| Formula | Symmetry | Functional | Lattice specific heat at 298 K in the harmonic approximation (r2SCAN) [J/(mol K)] |
|---|---|---|---|
| BeMoO4 | P-1 | r2SCAN+rVV10, harmonic, at constant volume | 97.8 |